Crystal & Space group & Theory & Unit cell volume [Å³] & Number of atoms in the cell & Volume per atom [Å³] \\
\hline
TiBi & P4/nmm & r2SCAN+D3(BJ) & 95.80 & 4 & 23.95 \\